Computed values

r2SCAN+rVV10 run on RbLiCe2S4 (Cmcm, orthorhombic), at 600 kelvin finished: frequency ω at which the normalized cumulative κL of 100 nm grains reaches 50% = 47 1/cm, frequency ω at which the normalized cumulative κL of 100 nm grains reaches 90% = 126 1/cm
r2SCAN+U run on GaGeMoO6 (P42nm, tetragonal), at 300 kelvin finished: frequency ω at which the normalized cumulative κL of 100 nm grains reaches 50% = 129 1/cm, frequency ω at which the normalized cumulative κL of 100 nm grains reaches 90% = 273 1/cm
r2SCAN run on FeSbSe (P21/c, monoclinic), at 300 kelvin finished: frequency ω at which the normalized cumulative κL of 100 nm grains reaches 50% = 88 1/cm, frequency ω at which the normalized cumulative κL of 100 nm grains reaches 90% = 172 1/cm
r2SCAN+U run on FeNbO3F (P21/m, monoclinic), at 300 kelvin finished: frequency ω at which the normalized cumulative κL of 100 nm grains reaches 50% = 82 1/cm, frequency ω at which the normalized cumulative κL of 100 nm grains reaches 90% = 592 1/cm
r2SCAN run on Ba2UO2(PO4)2 (P-1, triclinic), at 300 kelvin finished: frequency ω at which the normalized cumulative κL of 100 nm grains reaches 50% = 35 1/cm, frequency ω at which the normalized cumulative κL of 100 nm grains reaches 90% = 171 1/cm
r2SCAN+rVV10 run on Ag3Bi3MnSe8 (R-3m, rhombohedral), at 300 kelvin finished: frequency ω at which the normalized cumulative κL of 100 nm grains reaches 50% = 40 1/cm, frequency ω at which the normalized cumulative κL of 100 nm grains reaches 90% = 117 1/cm
r2SCAN+rVV10 run on Pt2IrO6 (C2/m, monoclinic), at 300 kelvin finished: frequency ω at which the normalized cumulative κL of 100 nm grains reaches 50% = 135 1/cm, frequency ω at which the normalized cumulative κL of 100 nm grains reaches 90% = 227 1/cm
r2SCAN run on CuGaTeS (I212121, orthorhombic), at 300 kelvin finished: frequency ω at which the normalized cumulative κL of 100 nm grains reaches 50% = 45 1/cm, frequency ω at which the normalized cumulative κL of 100 nm grains reaches 90% = 80 1/cm
r2SCAN run on SrCa2V2O8 (R-3), at 300 K finished: frequency ω at which the normalized cumulative κL of 100 nm grains reaches 50% = 95 1/cm, frequency ω at which the normalized cumulative κL of 100 nm grains reaches 90% = 401 1/cm
r2SCAN+rVV10 run on BaYTe2F (P4/mmm), at 300 K finished: frequency ω at which the normalized cumulative κL of 100 nm grains reaches 50% = 103 1/cm, frequency ω at which the normalized cumulative κL of 100 nm grains reaches 90% = 182 1/cm
r2SCAN run on double perovskite Ba2TmRuO6, at 300 kelvin finished: frequency ω at which the normalized cumulative κL of 100 nm grains reaches 50% = 126 1/cm, frequency ω at which the normalized cumulative κL of 100 nm grains reaches 90% = 220 1/cm
r2SCAN run on beta-FeB, at 300 kelvin finished: frequency ω at which the normalized cumulative κL of 100 nm grains reaches 50% = 164 1/cm, frequency ω at which the normalized cumulative κL of 100 nm grains reaches 90% = 228 1/cm
r2SCAN+U run on YVO3 (P63cm, hexagonal), at 600 kelvin finished: frequency ω at which the normalized cumulative κL of 100 nm grains reaches 50% = 86 1/cm, frequency ω at which the normalized cumulative κL of 100 nm grains reaches 90% = 193 1/cm
r2SCAN+U run on BiMnVO5 (P-1, triclinic), at 300 kelvin finished: frequency ω at which the normalized cumulative κL of 100 nm grains reaches 50% = 47 1/cm, frequency ω at which the normalized cumulative κL of 100 nm grains reaches 90% = 233 1/cm
r2SCAN run on CaZrSi2O7 (C2), at 600 K finished: frequency ω at which the normalized cumulative κL of 100 nm grains reaches 50% = 132 1/cm, frequency ω at which the normalized cumulative κL of 100 nm grains reaches 90% = 510 1/cm
r2SCAN run on BaSrF2 (R-3m), at 300 K finished: frequency ω at which the normalized cumulative κL of 100 nm grains reaches 50% = 56 1/cm, frequency ω at which the normalized cumulative κL of 100 nm grains reaches 90% = 96 1/cm
r2SCAN run on Al2CO (R-3m, rhombohedral), at 600 kelvin finished: frequency ω at which the normalized cumulative κL of 100 nm grains reaches 50% = 225 1/cm, frequency ω at which the normalized cumulative κL of 100 nm grains reaches 90% = 435 1/cm
r2SCAN+rVV10 run on MnZrSe3 (P21/m, monoclinic), at 300 kelvin finished: frequency ω at which the normalized cumulative κL of 100 nm grains reaches 50% = 51 1/cm, frequency ω at which the normalized cumulative κL of 100 nm grains reaches 90% = 147 1/cm
r2SCAN run on Cu4ZnFeGe2S8 (Amm2, orthorhombic), at 300 kelvin finished: frequency ω at which the normalized cumulative κL of 100 nm grains reaches 50% = 55 1/cm, frequency ω at which the normalized cumulative κL of 100 nm grains reaches 90% = 113 1/cm
r2SCAN+rVV10 run on Rb2Nb3Cl9 (C2/m, monoclinic), at 600 kelvin finished: frequency ω at which the normalized cumulative κL of 100 nm grains reaches 50% = 21 1/cm, frequency ω at which the normalized cumulative κL of 100 nm grains reaches 90% = 78 1/cm
r2SCAN run on ZnCO3 (Pnma, orthorhombic), at 600 kelvin finished: frequency ω at which the normalized cumulative κL of 100 nm grains reaches 50% = 79 1/cm, frequency ω at which the normalized cumulative κL of 100 nm grains reaches 90% = 314 1/cm
r2SCAN run on Cr (Pm-3n), at 600 K finished: frequency ω at which the normalized cumulative κL of 100 nm grains reaches 50% = 185 1/cm, frequency ω at which the normalized cumulative κL of 100 nm grains reaches 90% = 277 1/cm
r2SCAN run on half-Heusler DyNiSb, at 600 kelvin finished: frequency ω at which the normalized cumulative κL of 100 nm grains reaches 50% = 80 1/cm, frequency ω at which the normalized cumulative κL of 100 nm grains reaches 90% = 145 1/cm
r2SCAN+rVV10 run on Rb3Sc3ThTe8 (R-3m, rhombohedral), at 300 kelvin finished: frequency ω at which the normalized cumulative κL of 100 nm grains reaches 50% = 43 1/cm, frequency ω at which the normalized cumulative κL of 100 nm grains reaches 90% = 137 1/cm
r2SCAN+rVV10 run on Cs3Sr2USe6 (C2/m), at 600 K finished: frequency ω at which the normalized cumulative κL of 100 nm grains reaches 50% = 33 1/cm, frequency ω at which the normalized cumulative κL of 100 nm grains reaches 90% = 92 1/cm
r2SCAN run on La4Ga2O9 (P21/c, monoclinic), at 300 kelvin finished: frequency ω at which the normalized cumulative κL of 100 nm grains reaches 50% = 44 1/cm, frequency ω at which the normalized cumulative κL of 100 nm grains reaches 90% = 152 1/cm
r2SCAN run on TiSnO4 (Cm, monoclinic), at 600 kelvin finished: frequency ω at which the normalized cumulative κL of 100 nm grains reaches 50% = 90 1/cm, frequency ω at which the normalized cumulative κL of 100 nm grains reaches 90% = 244 1/cm
r2SCAN+U run on MgNi2IrO6 (R3), at 300 K finished: frequency ω at which the normalized cumulative κL of 100 nm grains reaches 50% = 90 1/cm, frequency ω at which the normalized cumulative κL of 100 nm grains reaches 90% = 166 1/cm
r2SCAN+U run on Cu2NiSiO5 (C2/m, monoclinic), at 300 kelvin finished: frequency ω at which the normalized cumulative κL of 100 nm grains reaches 50% = 70 1/cm, frequency ω at which the normalized cumulative κL of 100 nm grains reaches 90% = 232 1/cm
r2SCAN+U run on BaNi(SO4)2 (C2/m, monoclinic), at 300 kelvin finished: frequency ω at which the normalized cumulative κL of 100 nm grains reaches 90% = 263 1/cm
r2SCAN+U run on ScGeMoO6 (P42nm, tetragonal), at 300 kelvin finished: frequency ω at which the normalized cumulative κL of 100 nm grains reaches 50% = 119 1/cm, frequency ω at which the normalized cumulative κL of 100 nm grains reaches 90% = 282 1/cm
r2SCAN+rVV10 run on BaSe2S (P-421m, tetragonal), at 300 kelvin finished: frequency ω at which the normalized cumulative κL of 100 nm grains reaches 50% = 44 1/cm, frequency ω at which the normalized cumulative κL of 100 nm grains reaches 90% = 91 1/cm